Simulation summary

| crystal | space group | functional | result |
|---|---|---|---|
| tetragonal Li₂PbGeS₄ | #121 | revPBE+D3 | unit cell volume (Z = 2) 317.8 Å³; volume per atom 19.86 Å³ |
| hexagonal PrPt₆B₂ | #191 | r²SCAN | unit cell volume 144.6 Å³; number of formula units Z 1; volume per atom 16.07 Å³ |
| monoclinic LaZr₅N₈ | #11 | r²SCAN | unit cell volume (Z = 2) 355.9 Å³ |
| tetragonal Mg₄GeS₅ | #79 | PBEsol | unit cell volume (Z = 2) 357.3 Å³ |
| rhombohedral ScGaO₃ | #148 | PBEsol | unit cell volume (hexagonal axes, Z = 6) 318.0 Å³ |
| monoclinic Zn₂Sn₂S₃Se | #8 | N12 | unit cell volume (16 atoms) 386.0 Å³ |
| trigonal Fe₆Al₂SnSi₃ | #156 | PBEsol | unit cell volume (12 atoms) 166.0 Å³ |
| orthorhombic BaTi₂O₅ | #62 | r²SCAN | unit cell volume (Z = 4) 440.6 Å³ |
| rhombohedral SrNiCu₂ | #160 | HSE06 | unit cell volume (hexagonal axes, 12 atoms) 234.7 Å³ |
| trigonal LiV₄TlC₄₂S₈ | #143 | PBEsol | unit cell volume 714.0 Å³; number of atoms in the cell 56 |
| Pt2Mo-type VNi2 | Immm | PBEsol | unit cell volume (Z = 2) 65.99 Å³ |
| LaHgAlSe4 | Ama2 | r²SCAN | unit cell volume (28 atoms) 749.0 Å³; volume per atom 26.75 Å³ |
| tetragonal Al₂SnSe | #122 | HSE03 | unit cell volume (16 atoms) 431.1 Å³ |
| tetragonal Y₂OS₂ | #129 | rVV10 | unit cell volume (10 atoms) 209.2 Å³ |
| bcc Ti | - | revPBE | unit cell volume 35.05 Å³; number of atoms in the cell 2 |
| LaNiPdSnSb | P4/nmm | r²SCAN | unit cell volume (10 atoms) 212.3 Å³ |
| orthorhombic Sr₄Fe₆MoO₁₆ | #42 | PBE+U | unit cell volume (108 atoms) 2030 Å³ |
| FrRbS4 | C2/m | SG4 | unit cell volume (Z = 2) 354.2 Å³ |
| tetragonal AgSc₂AsSe₂ | #119 | HSE06 | unit cell volume (Z = 2) 336.2 Å³ |
| tetragonal AuHg₂GaTe₄ | #121 | r²SCAN | unit cell volume 523.1 Å³; number of formula units Z 2 |
| rhombohedral Pb₆SnTe₇ | #148 | PBE | unit cell volume (hexagonal axes) 1476 Å³; number of atoms in the cell 42; volume per atom 35.14 Å³ |
| hexagonal CrIr₃ | #187 | r²SCAN | unit cell volume (Z = 1) 55.24 Å³ |
| tetragonal CdHgZn₂Te₄ | #111 | SG4 | unit cell volume 247.8 Å³; number of formula units Z 1 |
| Ga4PAsSb2 | Pmm2 | r²SCAN | unit cell volume 200.0 Å³; number of formula units Z 1 |
| tetragonal Mg₃CdO₄ | #129 | SevenNet-0 (machine-learned potential) | unit cell volume 174.6 Å³; number of formula units Z 2 |
| BaTiP2O8 | P-3 | SevenNet-l3i5 (machine-learned potential) | unit cell volume (12 atoms) 170.1 Å³ |
| cubic Fe₃GaP | #221 | PET-OMat-S (machine-learned potential) | unit cell volume 72.30 Å³; number of formula units Z 1 |
| monoclinic BaVN₂O₈ | #12 | PBE+U | unit cell volume 292.6 Å³; number of formula units Z 2; volume per atom 12.19 Å³ |
| monoclinic CaP₄ | #14 | PBEsol | unit cell volume 226.0 Å³; number of formula units Z 2 |
| orthorhombic Mn₂Fe₁₀Pt₂CoNi | #44 | PBEsol | unit cell volume (32 atoms) 380.4 Å³ |
| orthorhombic CdBe₄S₂Se₃ | #44 | mBEEF | unit cell volume (Z = 2) 358.2 Å³ |
| tetragonal CsRbSr₂Sb₂ | #99 | PET-OMAD-S (machine-learned potential) | unit cell volume (6 atoms) 271.2 Å³ |